First-principles data

Q: What does r2SCAN give for BaSr<sub>2</sub>Ag<sub>3</sub> (space group P4/mmm)?
A: The energy above hull is 55 meV/atom, the cohesive energy is 2.60 eV/atom, the states at Fermi level is 0.79 per eV per atom, the unenhanced Sommerfeld coefficient is 11.22 mJ/(mol K²) and the density is 5.68 g/cm³.

Q: What does r2SCAN give for ZrCuSiP (space group P4/nmm)?
A: The volume at 300 K is 15.39 Å³/atom, the density at 300 K is 5.77 g/cm³, the static bulk modulus is 144 GPa, the bulk modulus at 0 K is 142 GPa, the bulk modulus at 300 K is 139 GPa and the heat capacity at constant pressure at 300 K is 91.2 J/(mol K).

Q: What does r2SCAN give for Na3FeS3 (space group P21/c)?
A: The vibrational entropy (50 K) is 23.1 J/(mol K), the vibrational entropy (100 K) is 76.3 J/(mol K), the vibrational entropy (200 K) is 165.2 J/(mol K), the vibrational entropy (298 K) is 227.5 J/(mol K), the vibrational entropy (600 K) is 344.4 J/(mol K) and the vibrational entropy (1000 K) is 432.6 J/(mol K).

Task: estimate the a learned potential, harmonic, on a structure that the potential relaxed and DFT didn't result for Zr<sub>2</sub>Co<sub>2</sub>In (space group P4/mbm).
Answer: ratio of the lowest phonon gap's upper edge to its lower (1 if there is no gap) by a learned potential 1.04, zero-point energy by a learned potential 27.1 meV per atom and vibrational entropy at 298 K by a learned potential 177.5 J/(mol K)